DFT results

r²SCAN predicts that Na3Ca3AlP4 (P6_3mc) (remark: signs depend on the cell's orientation) has an electrons' part of the Pockels coefficient (r33) of -1.98 pm/V, an electrons' part of the Pockels coefficient (r13) of 1.19 pm/V and an electrons' part of the Pockels coefficient (r51) of 1.11 pm/V.
optB88-vdW predicts that the (010) facet of GeSiC (Cm) (8.3 Å thick) (remark: doubtful: it includes the strain energy of another functional's geometry) has a surface energy of 1.3 J/m2.
r²SCAN gives AlBN2 (P-4m2) (P = 5 GPa) a lowest optical phonon at the zone centre (negative if imaginary) of 250.8 cm⁻¹, a mean lattice thermal conductivity at 300 K of 145.6 W/(m K), a lattice thermal conductivity across the c axis at 300 K of 168.0 W/(m K), a lattice thermal conductivity along the c axis at 300 K of 100.7 W/(m K) and a mean lattice thermal conductivity at 300 K with a single isotope of each element of 150.0 W/(m K).
r2SCAN+rVV10 predicts that Pbcn AlTaO4(010) on I-42d CuGaS2(101) has a work of separation of 0.606 J/m², a shortest distance across of 1.99 Å and an interface dipole of -1.07 eV.
r²SCAN gives Ta5Mn4Rh (P4/mmm) a plasma frequency of 3.47 eV, a rms Fermi velocity of 4.41 ×10⁵ m/s, a resistivity times mean free path of 19.6 ×10⁻¹⁶ Ω m², a lowest plasma frequency of 2.57 eV, a highest plasma frequency of 3.84 eV and a resistivity times mean free path along best axis of 15.8 ×10⁻¹⁶ Ω m².
r²SCAN predicts that the (20-1) facet of Hf2Ni7 (C2/m) has an adsorption energy of H by r2SCAN of -1.03 eV, an adsorption energy of S by r2SCAN of -3.40 eV and an adsorption energy of H less that of S by r2SCAN of 2.37 eV.
r²SCAN predicts that GaAl3N4 (Cm) (remark: signs depend on the cell's orientation) has a Pockels coefficient (r51) of 0.99 pm/V, a Pockels coefficient (r11) of 0.94 pm/V, a Pockels coefficient (r13) of 0.87 pm/V, a Pockels coefficient (r21) of -0.65 pm/V, a Pockels coefficient (r33) of -0.45 pm/V and a Pockels coefficient (r62) of -0.43 pm/V.
r²SCAN predicts that PbSn4Te5 (C2/m) (remark: doubtful: the gap is so narrow that the bands may be inverted) has a mean electron mass of 0.12 m_e.
r2SCAN with HSE06 band edges predicts that N on O's site in HfW2O8 (P213) (site 12b at 0.04 0.81 0.82) has a transition level above valence band (+3/+2) of 1.98 eV, a transition level below conduction band (+3/+2) of 3.46 eV, a transition level above valence band (0/-1) of 2.13 eV and a transition level below conduction band (0/-1) of 3.31 eV.
GGA-PBEsol gives 2H-copper aluminum oxide (P6_3/mmc) ((11-20) biaxial strain, ε∥ = -3.6%, ε⊥ = 0) an energy relative to the unstrained cell of 47.53 meV/atom and a mean in-plane stress, positive in tension of -23.31 GPa.
r²SCAN predicts that Ti4ZnAl5 (P4/m) has a bulk modulus of 118 GPa.
r²SCAN gives La3Mg3In8 (Immm) a permittivity at 633 nm (ε1) of -2.4 and a permittivity at 633 nm (ε2) of 28.
HSE gives KPrP4O12 (P2_1) (remark: 4f levels left out) a calculated band gap of 7.4 eV.
r²SCAN gives the (110) facet of PdAuZn2 (P4/mmm) (top layer PdAuZn2, then PdAuZn2) a surface energy of 1.1 J/m2.
r2SCAN with HSE06 band edges predicts that a sodium substitutional on aluminum in alpha-alumina (R-3c) (remark: further charges may be stable) has an emission width at 300 K (electron capture at charge -1) of 0.87 eV.
HSE06 with spin–orbit coupling predicts that mobile holes (h⁺) in Cu3NbSe2S2 (Cmm2) has a highest power factor over relaxation time (with a coefficient of at least 100 microvolt per K, 300 K) of 11 ×10¹⁰ W/(m K² s).
r²SCAN predicts that MgAl2Se4 (Cccm) has a mean electron mass of 0.21 m_e.
r2SCAN shifted to the HSE06 gap gives LiScSeS (R3m) a refractive index at 589 nm (across c) of 2.80 and a refractive index at 589 nm (along c) of 2.55.
r2SCAN+rVV10 with HSE06 band edges gives R-3m KPrTe2(10-14) on P-4m2 InGaAs2(112) [zincblende (110)] (remark: 4f levels left out) a valence offset (film less substrate) of -0.47 eV and a conduction offset (film less substrate) of 0.57 eV.
r²SCAN predicts that the (110) facet of Fe3Ir13 (Amm2) has a surface energy of 2.8 J/m2.
r²SCAN predicts that V2PtN (P6_3/mmc) has a net moment of 0.0 μB/atom.
As measured, Ga0.6In0.4P (alloy, F-43m) has an optical gap of 1.85 eV (continuous film 3-3.5 nm thick on GaP(111), ion-implanted and annealed, light absorption edge extrapolation). HSE predicts that a neutral P interstitial in In2Ga3P5 (C2) (30-atom cell) (remark: doubtful) has a calculated widest gap near the Fermi level of 0.801 eV.
DD-RSH-CAM gives a fluorine substitutional on sulfur in AlPS4 (aluminum thiophosphate) (P-42c) a transition level above valence band (+1/0) of 1.28 eV, a transition level below conduction band (+1/0) of 3.46 eV, a transition level above valence band (0/-1) of 2.50 eV and a transition level below conduction band (0/-1) of 2.24 eV.
r2SCAN+rVV10 shifted to the HSE06 gap gives Cs2Po (Fm-3m) a refractive index at long wavelengths of 1.97, an electronic permittivity of 3.89, a refractive index at 589 nm of 2.15, an onset of direct absorption at 1 per μm of 2.61 eV, a calculated onset above band gap of 0.44 eV and an onset of direct absorption at 10 per μm of 3.16 eV.
r²SCAN gives Ba2Ag5Al3 (Ibam) a states at the Fermi level of 0.49 per eV per atom.
r²SCAN predicts that CaRh2O4 (Pnma) has a vibrational free energy (50 K) of 70 meV/atom, a vibrational free energy (100 K) of 69 meV/atom, a vibrational free energy (200 K) of 62 meV/atom, a vibrational free energy (298 K) of 49 meV/atom, a vibrational free energy (600 K) of -29 meV/atom and a vibrational free energy (1000 K) of -186 meV/atom.
r2SCAN+rVV10 gives a film of cubic Ca3PN (110) on tetragonal Pb2ZrTiO6 (100) [perovskite (110)] a shortest distance across of 2.23 Å.
r2SCAN+rVV10 predicts that the 119Sn Mössbauer resonance in C4H14O6P2Sn (P2_1/c) has an isomer shift against CaSnO3 or SnO2 (Sn) of 1.31 mm/s, a quadrupole splitting (Sn) of 4.81 mm/s, a field gradient Vzz (Sn) of -58.0 ×10²¹ V/m² and a field gradient's asymmetry (Sn) of 0.03.
HSEsol gives green phase BaDy2CuO5 (remark: 4f levels left out) a calculated band gap of 3.7 eV.
r2SCAN with HSE06 band edges predicts that a barium-site vacancy in low-temperature monoclinic barium bismuthate (P2_1/c) (in the growth environment that most promotes this defect) has a formation energy with Fermi level in mid gap of 2.04 eV.
r2SCAN+rVV10 gives P4O7S (P-1) a shear modulus of 7.5 GPa, a Young's modulus of 18.6 GPa, a Poisson ratio of 0.25, a density of 2.46 g/cm³, a hydrostatic bulk modulus of 11.5 GPa and a universal anisotropy index of 1.5.
r²SCAN gives Sc4Rh2Pd3 (P-3m1) an interband ε2 (0.5 eV) of 67, an interband ε2 (0.75 eV) of 52, an interband ε2 (1 eV) of 40, an interband ε2 (1.25 eV) of 27, an interband ε2 (1.5 eV) of 19 and an interband ε2 (2 eV) of 13.